r2SCAN+D3(BJ)-ATM gives Ta4Pd3Au [Pm] a conventional cell volume of 133.3 Å³, a number of atoms in the cell of 8 and a volume per atom of 16.67 Å³.

PET-OMat-S (machine-learned potential) predicts that orthorhombic MgZn₂S₃ [#36] has a conventional cell volume of 507.5 Å³, a number of formula units Z of 4 and a volume per atom of 21.15 Å³.

SevenNet-0 (machine-learned potential) predicts that tetragonal NpOSe [#129] has a conventional cell volume of 106.3 Å³ and a number of formula units Z of 2.

r2SCAN+rVV10 predicts that rammelsbergite (nickel diarsenide) [#58] has a conventional cell volume (6 atoms) of 96.60 Å³.

r2SCAN predicts that cubic Pd₃Sb [#225] has a conventional cell volume (16 atoms) of 260.2 Å³ and a volume per atom of 16.26 Å³.

rVV10 predicts that LaTe2S [Cmcm] has a conventional cell volume (Z = 4) of 477.3 Å³.

HSE06 predicts that tetragonal Co₃Ni₂ [#123] has a conventional cell volume (Z = 2) of 111.5 Å³ and a volume per atom of 11.15 Å³.

r2SCAN gives tetragonal Y₂Zn₄HfO₄S₅ [#115] a conventional cell volume of 267.0 Å³, a number of atoms in the cell of 16 and a volume per atom of 16.69 Å³.

r2SCAN+D3(BJ) predicts that HfZr2S2Se4 [Cm] has a conventional cell volume (Z = 2) of 441.5 Å³.

r2SCAN predicts that monoclinic Ag₃PtAu₂ [#5] has a conventional cell volume (12 atoms) of 203.0 Å³.

r2SCAN gives orthorhombic Ca₃MoO₅ [#62] a conventional cell volume of 488.2 Å³, a number of atoms in the cell of 36 and a volume per atom of 13.56 Å³.

r2SCAN predicts that tetragonal CdGa₂S₄ (cadmium gallium sulfide) [#112] has a conventional cell volume of 321.0 Å³ and a number of formula units Z of 2.

r2SCAN gives monoclinic Zn₄(NH₂)₄ClF₃ [#8] a conventional cell volume (40 atoms) of 540.0 Å³ and a volume per atom of 13.50 Å³.

HISS gives tetragonal YZnSn₂ [#129] a conventional cell volume of 184.9 Å³ and a number of formula units Z of 2.

PBEsol gives orthorhombic TiSi₂O₆ [#21] a conventional cell volume (Z = 2) of 285.9 Å³.

PBE predicts that orthorhombic LiGaSSe [#24] has a conventional cell volume (16 atoms) of 358.5 Å³ and a volume per atom of 22.41 Å³.

r2SCAN+SOC gives tetragonal Sr₂Au₂Bi [#127] a conventional cell volume of 286.7 Å³ and a number of atoms in the cell of 10.

vdW-DF predicts that orthorhombic InSnF₅ [#71] has a conventional cell volume (14 atoms) of 312.2 Å³.

optB86b-vdW gives TlCaF5 [P4/mmm] a conventional cell volume of 86.17 Å³ and a number of formula units Z of 1.

r2SCAN+D4 gives monoclinic P₂S₂F₃ [#8] a conventional cell volume (28 atoms) of 540.1 Å³.

PBEsol gives tetragonal Ba₃In₂O₆ [#139] a conventional cell volume of 376.6 Å³, a number of atoms in the cell of 22 and a volume per atom of 17.12 Å³.

PBEsol predicts that tetragonal La₂NiSiO₆ [#123] has a conventional cell volume (Z = 1) of 107.6 Å³ and a volume per atom of 10.76 Å³.

r2SCAN gives tetragonal CrTe (chromium(II) telluride) [#131] a conventional cell volume (4 atoms) of 120.9 Å³.

r2SCAN+rVV10 gives rhombohedral Ba₂NI [#166] a conventional cell volume (hexagonal axes) of 375.2 Å³ and a number of formula units Z of 3.

r2SCAN predicts that trigonal CaYZn₂Ge₂ [#164] has a conventional cell volume (6 atoms) of 126.1 Å³ and a volume per atom of 21.01 Å³.

r2SCAN predicts that rhombohedral ZrHgSe₂ [#160] has a conventional cell volume (hexagonal axes) of 347.3 Å³ and a number of atoms in the cell of 12.

r2SCAN gives FeRuPtGa [F-43m] a conventional cell volume of 220.8 Å³, a number of formula units Z of 4 and a volume per atom of 13.80 Å³.

PET-OMat-S (machine-learned potential) gives trigonal TiNbGeC [#164] a conventional cell volume (8 atoms) of 112.1 Å³.

r2SCAN+U gives KGdFeO3 [Cmcm] a conventional cell volume (Z = 4) of 414.2 Å³.

PBEsol gives half-Heusler MgPtSb [F-43m] a conventional cell volume (Z = 4) of 247.3 Å³ and a volume per atom of 20.61 Å³.

PBEsol predicts that hexagonal ZrVN₂ [#174] has a conventional cell volume (Z = 3) of 130.8 Å³ and a volume per atom of 10.90 Å³.

r2SCAN+U gives triclinic CsFe₂O₄ [#2] a conventional cell volume (14 atoms) of 215.6 Å³.